DFT results

Q: What does r2SCAN give for tetragonal HgV2TeO8 (P-4, No. 81)?
A: The conventional cell volume is 440.6 Å³, the number of formula units Z is 2 and the volume per atom is 18.36 Å³.

Task: estimate the r2SCAN+rVV10 result for monoclinic C6Cl2F4 (C2/m, No. 12).
Answer: conventional cell volume 329.5 Å³, number of atoms in the cell 24 and volume per atom 13.73 Å³

Q: What does PBEsol give for monoclinic NiCu2 (C2/m, No. 12)?
A: The conventional cell volume (Z = 4) is 130.9 Å³ and the volume per atom is 10.91 Å³.

Task: estimate the CHGNet 0.3.0 (machine-learned potential) result for monoclinic Au2Co2TeO6 (C2/m, No. 12).
Answer: conventional cell volume 315.5 Å³ and number of formula units Z 2

Task: estimate the r2SCAN+rVV10 result for triclinic KLiY2Ge2S6 (P-1, No. 2).
Answer: conventional cell volume 290.3 Å³ and number of formula units Z 1

Q: What does r2SCAN+D4 give for trigonal Si6As8Se3 (P3m1, No. 156)?
A: The conventional cell volume is 822.8 Å³ and the number of formula units Z is 2.

Q: What does r2SCAN+rVV10 give for triclinic C20H26N4O6 (P-1, No. 2)?
A: The conventional cell volume (56 atoms) is 488.9 Å³ and the volume per atom is 8.730 Å³.

Task: estimate the PBEsol result for rhombohedral Sr2Rh3Pd (R-3m, No. 166).
Answer: conventional cell volume (hexagonal axes) 336.1 Å³ and number of formula units Z 3

Task: estimate the GFN1-xTB (tight binding) result for monoclinic CoNi3GeSi3 (Pm, No. 6) (remark: doubtful: it relaxed to a cell whose proportions differ from the given one's by over 8%).
Answer: conventional cell volume 105.9 Å³, number of atoms in the cell 8 and volume per atom 13.23 Å³

Task: estimate the r2SCAN result for tetragonal PbHg4Se2Te3 (I-4m2, No. 119).
Answer: conventional cell volume (Z = 2) 703.6 Å³ and volume per atom 35.18 Å³

Q: What does PBE+D3 give for scacchite (MnCl2) (R-3m) (remark: D3 may have made this false)?
A: The conventional cell volume (hexagonal axes, 9 atoms) is 200.7 Å³.

Q: What does r2SCAN give for ThW6S8 (R-3)?
A: The conventional cell volume (hexagonal axes) is 827.6 Å³ and the number of atoms in the cell is 45.

Task: estimate the Stillinger-Weber (force field) result for monoclinic Cd3Hg2ZnTe6 (Cm, No. 8).
Answer: conventional cell volume (Z = 2) 789.2 Å³

Task: estimate the rev-vdW-DF2 result for trigonal HfSi5C5Sn (P3m1, No. 156).
Answer: conventional cell volume 152.2 Å³, number of formula units Z 1 and volume per atom 12.69 Å³

Task: estimate the PBEsol result for TaNb2B6 (R-3m).
Answer: conventional cell volume (hexagonal axes, Z = 3) 245.1 Å³ and volume per atom 9.079 Å³

Q: What does PBE give for cubic cobalt (Fm-3m, No. 225) (remark: doubtful)?
A: The conventional cell volume (4 atoms) is 41.04 Å³.

Task: estimate the PBEsol result for cubic LaCu2In (Fm-3m, No. 225).
Answer: conventional cell volume (16 atoms) 311.0 Å³

Task: estimate the r2SCAN+rVV10 result for monoclinic Li3Ti5Co3Ni2Ge5 (C2, No. 5).
Answer: conventional cell volume 465.5 Å³ and number of formula units Z 2

Q: What does PET-OMAD-S (machine-learned potential) give for rhombohedral YAuSTe (R-3m, No. 166)?
A: The conventional cell volume (hexagonal axes) is 590.3 Å³ and the number of atoms in the cell is 24.

Task: estimate the MS2 result for cubic KBeZn12 (Fm-3c, No. 226).
Answer: conventional cell volume 1686 Å³, number of atoms in the cell 112 and volume per atom 15.05 Å³

Task: estimate the SevenNet-l3i5 (machine-learned potential) result for tetragonal Cu2NF (P-4m2, No. 115).
Answer: conventional cell volume (4 atoms) 48.08 Å³ and volume per atom 12.02 Å³

Task: estimate the r2SCAN result for SnCdSi2O6 (C2/c).
Answer: conventional cell volume (Z = 4) 514.2 Å³

Task: estimate the r2SCAN result for KLu2Zn3Ge3 (P-6m2).
Answer: conventional cell volume 195.0 Å³ and number of atoms in the cell 9

Task: estimate the r2SCAN+U+rVV10 result for Cs2MnF5 (P4/mmm).
Answer: conventional cell volume 167.8 Å³, number of formula units Z 1 and volume per atom 20.98 Å³

Task: estimate the r2SCAN+rVV10 result for KAg2RuBr8 (P-1).
Answer: conventional cell volume (Z = 1) 336.1 Å³

Q: What does HSE06+D3(BJ) give for alpha-O (C2/m)?
A: The conventional cell volume (4 atoms) is 84.11 Å³.

Q: What does MACE-MPA-0 (machine-learned potential) give for orthorhombic Sr3PtAl2InSn2 (Amm2, No. 38)?
A: The conventional cell volume (Z = 2) is 478.6 Å³.

Q: What does r2SCAN+D4 give for Ge5As2Te8 (P-3m1)?
A: The conventional cell volume (15 atoms) is 404.1 Å³ and the volume per atom is 26.94 Å³.

Q: What does PBEsol give for cubic Co3Au (Pm-3m, No. 221)?
A: The conventional cell volume is 48.51 Å³, the number of atoms in the cell is 4 and the volume per atom is 12.13 Å³.

Task: estimate the r2SCAN result for orthorhombic Ta2NbO7F (Cmmm, No. 65).
Answer: conventional cell volume (Z = 2) 312.4 Å³

Task: estimate the r2SCAN result for orthorhombic K2VAsO5 (Pma2, No. 28).
Answer: conventional cell volume 324.5 Å³, number of atoms in the cell 18 and volume per atom 18.03 Å³

Task: estimate the r2SCAN+U result for monoclinic Na2LaPuO6 (P21/c, No. 14).
Answer: conventional cell volume 288.4 Å³ and number of atoms in the cell 20